crystal	symmetry	functional	result
Ni3Li	Pmm2	r²SCAN	unit cell volume 42.35 Å³; number of atoms in the cell 4
GaTa	P63/mmc	r²SCAN	unit cell volume 87.43 Å³; number of formula units Z 2; volume per atom 21.86 Å³